{"formula": "Cu2Fe3Nb(PO4)6", "sg": "P1", "xc": "r2SCAN+U", "K0 [GPa]": 122}
{"formula": "rhombohedral CdMgO2", "sg": "R-3m", "xc": "AMSET without the carriers' screening of phonons (r2SCAN's bands fitted to HSE06's, with spin-orbit coupling)", "electron mobility at 900 K (AMSET) [cm2/V·s]": 18, "(S²σ)_max (n-type, T = 900 K, AMSET) [μW/(cm K²)]": 2.5, "S (AMSET, ne = 10¹⁹ cm⁻³, T = 900 K) [μV/K]": -254, "maximum figure of merit zT under electron doping at 900 K using an assumed lattice thermal conductivity": 0.18, "electron drift mobility along the second-best axis at T = 900 K from AMSET [cm2/V·s]": 17, "electron POP scattering rate at 900 K (undoped crystal) [per ps]": 333.8}
{"formula": "BaYMn2O6", "sg": "C2/m", "xc": "r2SCAN+U", "ħω_p [eV]": 3.07, "square root of the mean-square Fermi velocity [×10⁵ m/s]": 5.77, "interconnect figure of merit ρλ [×10⁻¹⁶ Ω m²]": 31.5, "lowest free-carrier plasma energy [eV]": 2.78, "max. plasma freq. [eV]": 3.40, "ρ × λ (best axis) [×10⁻¹⁶ Ω m²]": 29.1}
{"formula": "zinc-blende boron arsenide", "xc": "r2SCAN", "high-frequency dielectric constant": 9.32, "lowest zone-centre optical mode frequency [cm⁻¹]": 698, "highest Γ-point phonon frequency including LO–TO splitting [cm⁻¹]": 700}